First-principles data

MS1 run on MnK2I6 in Fm-3m finished: unit cell volume (36 atoms) = 1483 Å³, volume per atom = 41.20 Å³
DFT-PBEsol run on Sc3CdN in Pm-3m finished: unit-cell volume = 86.21 Å³, number of formula units Z = 1